First-principles data

CaMgSbCl (space group R-3m)
functional: PET-OMAD-S+D3(BJ) (machine-learned potential)
lowest zone-centre optic mode frequency (negative when imaginary): 66.31 cm-1

InGa2PSb2 (space group P3m1)
functional: GGA-PBEsol
remark: metallic, and in good metals electrons carry most of the heat; the lattice part leaves out scattering by electrons, so may be too high
lowest zone-centre optic mode frequency (negative when imaginary): 32.15 cm-1
mean κ<sub>lat</sub> (T = 300 K): 5.986 W/(m·K)
κ<sub>ph</sub>(300 K) perpendicular to the c axis: 6.654 W/(m·K)
average κ<sub>L</sub> at 300 K (isotopically pure): 6.027 W/(m·K)

TiS (space group P63/mmc), -1.6% biaxial strain in the (10-10) plane
functional: MACE-MPA-0 (machine-learned potential)
lowest zone-centre optic mode frequency (negative when imaginary): 207.3 cm-1

Ga1 Pd2 Y2 (space group P4/mbm)
functional: PET-OMAD-S (machine-learned potential)
lowest zone-centre optic mode frequency (negative when imaginary): 41.99 cm-1